| Crystal | Symmetry | System | Method | Remark | Result | measured |
|---|---|---|---|---|---|---|
| U-Bi compound UBi2 | #62 | - | v2-sregTM | - | D(E) averaged from about 0.4 eV below to about 0.4 eV above EF 1.088 states/eV per atom; near-EF spin polarization 64.56 %; maximum atom-resolved spin moment 2.348 μ_B | UBi2 (Cu2Sb type, P4/nmm): ordered moment = 2.1 μB (for U, neutron diffraction) |
| Pt5Ni3Cu8 | C2/m | Pd substituting for Pt (site 1 of 3), 1 in 15 | HISS | - | D(E) averaged from about 0.4 eV below to about 0.4 eV above EF 0.321 states/eV per atom | - |
| MoSi7C8 | #156 | In replacing Si (In_Si) (site 4 of 7), 4.76% In-doped | GFN1-xTB (tight binding) | - | D(E) averaged from about 0.4 eV below to about 0.4 eV above EF 0.296 states/eV per atom | - |
| Zr2Hf4TaMoGe4 | #107 | - | r2SCAN | - | D(E) averaged from about 0.4 eV below to about 0.4 eV above EF 0.652 states/eV per atom; elastic constant C11 216.0 GPa; elastic constant C12 87.03 GPa; elastic constant C13 96.13 GPa; elastic constant C33 286.5 GPa; elastic constant C44 -58.13 GPa | - |
| Ti2Pt2Cu2InAl | #115 | Hf replacing Ti (Hf_Ti) (14-fold site), 1 out of 8 | PBEsol | - | D(E) averaged from about 0.4 eV below to about 0.4 eV above EF 0.428 states/eV per atom | - |
| Nb-Ru compound NbRu3 | #139 | Mn replacing Ru (Mn_Ru) (site 2 of 2), 1 out of 24 | PBEsol | - | D(E) averaged from about 0.4 eV below to about 0.4 eV above EF 1.075 states/eV per atom; near-EF spin polarization -2.74 %; net spin magnetic moment per cell 2.063 μ_B; maximum atom-resolved spin moment 2.422 μ_B | - |
| V3P | I-4 | neutral H interstitial, 32-atom cell | PBEsol | - | D(E) averaged from about 0.4 eV below to about 0.4 eV above EF 0.838 states/eV per atom | - |
| CrMoB8 (chromium molybdenum boride) | #31 | at a pressure of 8 GPa | r2SCAN | - | D(E) averaged from about 0.4 eV below to about 0.4 eV above EF 0.095 states/eV per atom | - |
| Np-Cu-Al compound NpCu4Al8 | #139 | - | PBEsol+SOC | doubtful | D(E) averaged from about 0.4 eV below to about 0.4 eV above EF 0.782 states/eV per atom; maximum atom-resolved spin moment 0.012 μ_B | - |
| GeSi12C | #160 | +1.5% isotropic strain within the (0001) plane | r2SCAN | - | D(E) averaged from about 0.4 eV below to about 0.4 eV above EF 0.045 states/eV per atom; strain energy Es 5.853 meV per atom; average in-plane stress (tensile positive) 3.245 GPa | - |
| Ta5S8 | C2/m | +2.4% biaxial strain in the (100) plane | mBEEF | - | D(E) averaged from about 0.4 eV below to about 0.4 eV above EF 0.386 states/eV per atom | - |
| Ta-Mo compound TaMo2 | #123 | neutral Mo vacancy (V_Mo) (next to 10 Mo and 4 Ta), simulation box of 24 atoms | r2SCAN | - | D(E) averaged from about 0.4 eV below to about 0.4 eV above EF 0.658 states/eV per atom | - |
| Mn-Al compound MnAl6 | #63 | Ni replacing Mn (Ni_Mn), 1 out of 4 | HISS | - | D(E) averaged from about 0.4 eV below to about 0.4 eV above EF 0.218 states/eV per atom | - |
| ZrPd9Sb2 (zirconium palladium antimonide) | #123 | neutral Pd vacancy (V_Pd) (site 4 of 4), simulation box of 24 atoms | HSE06 | - | D(E) averaged from about 0.4 eV below to about 0.4 eV above EF 0.379 states/eV per atom | - |
| Ca2In3MnS8 (calcium indium manganese sulfide) | #166 | - | r2SCAN | - | D(E) averaged from about 0.4 eV below to about 0.4 eV above EF 0.155 states/eV per atom; near-EF spin polarization 99.69 %; maximum atom-resolved spin moment 3.977 μ_B | - |
| Lu-Au compound LuAu3 | #59 | - | HSE06 | - | D(E) averaged from about 0.4 eV below to about 0.4 eV above EF 0.314 states/eV per atom; shear modulus (VRH average) 36.24 GPa; E_Hill 98.57 GPa; Voigt-Reuss-Hill Poisson ratio ν_VRH 0.360; longitudinal acoustic velocity (polycrystalline average) 3.164 km s⁻¹; polycrystalline shear wave velocity 1.480 km s⁻¹ | - |
| Ta-Mo compound Ta2Mo9 | #12 | sheared by +2.25% between the [001] and [010] axes | PBEsol | - | D(E) averaged from about 0.4 eV below to about 0.4 eV above EF 0.525 states/eV per atom; strain energy Es 2.680 meV per atom; shear stress τ 2.408 GPa | - |
| Ti2NbCo6Ga3 | Immm | - | LDA | - | D(E) averaged from about 0.4 eV below to about 0.4 eV above EF 0.770 states/eV per atom; near-EF spin polarization 14.84 %; maximum atom-resolved spin moment 0.589 μ_B | - |
| NbRh | Pmma | - | PBEsol | - | D(E) averaged from about 0.4 eV below to about 0.4 eV above EF 0.988 states/eV per atom | - |
| Rh-In compound RhIn2 | #225 | - | MS0 | - | D(E) averaged from about 0.4 eV below to about 0.4 eV above EF 0.492 states/eV per atom | - |
| La-Zn-Al compound La2Zn2Al3 | #11 | - | HSE06 | - | D(E) averaged from about 0.4 eV below to about 0.4 eV above EF 0.395 states/eV per atom | - |
| TaMoSi (tantalum molybdenum silicide) | #62 | - | PBEsol | - | D(E) averaged from about 0.4 eV below to about 0.4 eV above EF 0.658 states/eV per atom | - |
| Ti2Mo2Se3Te5 | #8 | at a pressure of 8 GPa | rev-vdW-DF2 | - | D(E) averaged from about 0.4 eV below to about 0.4 eV above EF 0.664 states/eV per atom | - |
| Sn2S2SeTe | #11 | - | AM05 | - | D(E) averaged from about 0.4 eV below to about 0.4 eV above EF 0.182 states/eV per atom | - |
| L12 FePd3 | Pm-3m | - | r2SCAN | - | D(E) averaged from about 0.4 eV below to about 0.4 eV above EF 0.727 states/eV per atom; near-EF spin polarization -43.32 %; maximum atom-resolved spin moment 3.582 μ_B | ordered moment = 2.7 μB (Cu3Au type, for Fe) |
| YGeS | #139 | - | TM | - | D(E) averaged from about 0.4 eV below to about 0.4 eV above EF 0.364 states/eV per atom | - |
| ordered PtS0.5Te1.5 | #12 | - | r2SCAN-L | - | D(E) averaged from about 0.4 eV below to about 0.4 eV above EF 0.251 states/eV per atom | - |
| Y-Ag-In compound Y3AgIn5 | #157 | neutral In vacancy (V_In) (12-fold site), simulation box of 27 atoms | HSE06 | - | D(E) averaged from about 0.4 eV below to about 0.4 eV above EF 0.350 states/eV per atom | - |
| Cr2RhN (chromium rhodium nitride) | #187 | - | LDA | - | D(E) averaged from about 0.4 eV below to about 0.4 eV above EF 0.898 states/eV per atom | - |
| C10H6Cl2AgI4N2 | P-1 | on the lattice of C10H6Cl2CuI4N2 | vdW-DF-C09 | - | D(E) averaged from about 0.4 eV below to about 0.4 eV above EF 0.115 states/eV per atom | - |
| MnCo2 | Fd-3m | - | HSE06 | - | D(E) averaged from about 0.4 eV below to about 0.4 eV above EF 0.361 states/eV per atom; near-EF spin polarization -38.79 %; maximum atom-resolved spin moment 4.105 μ_B | - |
| Ti-Ag-Zn compound TiAgZn6 | #123 | Li replacing Zn (Li_Zn) (next to 2 Ag, 2 Ti and 8 Zn), 1 out of 24 | HSE06 | - | D(E) averaged from about 0.4 eV below to about 0.4 eV above EF 0.292 states/eV per atom | - |